formula, symmetry, functional, unit cell volume [Å³], number of formula units Z
In2BNAs2, Imm2, SevenNet-l3i5 (machine-learned potential), 228.6, 2
MgHgZnS3, P3m1, DFT (PBEsol), 134.2, 1